1. Ge4La2MnPd3 (P-4m2): r²SCAN bulk modulus B_0 106 GPa
2. zinc-blende ZnS (F-43m), S on Zn's site: r2SCAN with HSE06 band edges (2+/+) thermodynamic transition level above the valence band edge 0.26 eV, (2+/+) thermodynamic transition level below the conduction band edge 3.11 eV, (+/0) thermodynamic transition level above the valence band edge 0.73 eV, donor ionization energy (+/0) 2.64 eV, acceptor ionization energy (0/-) 1.98 eV, (0/-) thermodynamic transition level below the conduction band edge 1.39 eV
3. GaInO4Zn (P2/m), Sn_Ga–F_O pair, ordered mixed crystal: HSE06 pairing energy for F_O^+ + Sn_Ga^+ ⇌ (F_O-Sn_Ga)^2+ (energy cost of separating the pair) -0.80 eV, pairing energy for F_O^+ + Sn_Ga^+ + 2 e⁻ ⇌ (F_O-Sn_Ga)^0 (energy cost of separating the pair) -0.29 eV
4. Bi2GaZr6 (P-62m): LAK density of states within about 0.4 eV of the Fermi energy 0.395 states/eV per atom
5. K2O4SrTi (Pmn2_1): r²SCAN volume per atom 19.4 Å^3/atom
6. amorphous 77.6SiO2-22.4Na2O (mol%): r2SCAN+rVV10 (remark: a learned potential made the glass) density ρ 2.35 g/cm³
7. TiNb2As (I-4): GGA-PBEsol bulk modulus B_0 180 GPa
8. Hg2O4Pb (Pbam): HSE06 calculated band gap 0.31 eV
9. CrNiSe4 (C2/m): r2SCAN+rVV10 net spin moment 0.00 μB per atom
10. Bi2InO6Y (P2_1/c): r²SCAN conduction-band effective mass 0.86 m_0
11. CrF8Li5 (Cmmm): r2SCAN+U zz component of the Cr electric-field-gradient tensor in its principal axis system -1.11 ×10²¹ V/m², chromium electric field gradient (EFG) asymmetry parameter 0.80, magnitude of the Cr quadrupole coupling constant 4.03 MHz, position of the highest-frequency peak in the chromium NQR spectrum 2.22 MHz
12. GaNiO6Si2 (R3): r²SCAN E_form -2.14 eV per atom
13. Pt3Ta (P6_3/mmc): r²SCAN 5d orbital population per Ta atom (occupied states) 3.8, occupied Ta 5d band centre relative to E_F -3.89 eV, 5d orbital population per Pt atom (occupied states) 8.9, occupied Pt 5d band centre relative to E_F -4.04 eV
14. BeGeN2 (I-42d): r2SCAN+U bulk modulus B_0 209 GPa
15. Sn (100) on top of Ti-terminated Ti2AlN (0001): r2SCAN+rVV10 interfacial cleavage energy 3.44 J m⁻², interfacial work of adhesion (bounded above by 2γ of the metal) 1.19 J m⁻², contact angle θ 0 °, vertical distance across the interface 2.28 Å
16. Sr2TiO4 (110) grown on BeS (110): r2SCAN+rVV10 with HSE06 band edges valence band discontinuity ΔE_v (positive if higher in Sr2TiO4) -1.45 eV, conduction band discontinuity ΔE_c (positive if higher in Sr2TiO4) -1.99 eV